Calculated properties

HSE06 run on CuCrTiS₄ (Ima2, #46) finished: calculated energy band gap = 0.29 eV